At the r2SCAN level, tetragonal SbSiV [P4/nmm] shows a shear modulus of 114 GPa, a Young's modulus (Y) of 269 GPa, a Poisson coefficient of 0.17, a density ρ of 6.81 g/cc, a B of 137 GPa and a universal anisotropic index of 0.10. According to r2SCAN, orthorhombic GaPd6Sc [Cmmm] has a shear modulus of 37.0 GPa, a Young's modulus (Y) of 103 GPa, a Poisson coefficient of 0.39, a density ρ of 10.3 g/cc, a B of 161 GPa and a universal anisotropic index of 12.